r²SCAN predicts that the Ag-Zn-In compound Ag₄Zn₃In in Immm has a nearest neighbours (Ag–Zn) of 2.68 Å and a nearest neighbours (Zn–In) of 2.80 Å.
HSE06 predicts that PrPdH₄ (praseodymium palladium hydride) in Cmcm has a density of 6.81 g/cm³ and an energy above competing phases of -17 meV/atom.
r²SCAN gives KV₂SbO₈ in Pnma a bulk over shear modulus of 1.41, a longitudinal sound speed of 4.42 km/s, a transverse sound speed of 2.67 km/s, a mean sound speed of 2.95 km/s, a Debye temperature of 358 K and a minimum lattice thermal conductivity of 0.90 W/(m K).
r²SCAN predicts that Bi₂FeSbO₈ in Cmmm has a net magnetic moment of 0.00 μB per atom.
r²SCAN predicts that ordered BaGe₀.₅Si₀.₅ in Amm2 has an absorption of a small sphere in water (400 to 700 nm) of 11 μm²/μm³ and an absorption of a small sphere in water (700 to 1350 nm) of 5.1 μm²/μm³.
r2SCAN+U+rVV10 predicts that CuCr₂O₇·2H₂O in P2₁/c has a field gradient Vzz (Cu) of -18.1 ×10²¹ V/m², a field gradient's asymmetry (Cu) of 0.26, a quadrupole coupling size (Cu) of 96.3 MHz and a highest NQR line (Cu) of 48.7 MHz.
r²SCAN predicts that the Ti-V-Co compound Ti₂V₂Co in I4/mmm has a largest spin moment within a sphere of 1.19 μB.
HSE06 predicts that Ca₂AgZnF₈ (calcium silver zinc fluoride) in P1̄ has a sizes of the largest moments within atomic spheres (Ag) of 0.63 μB.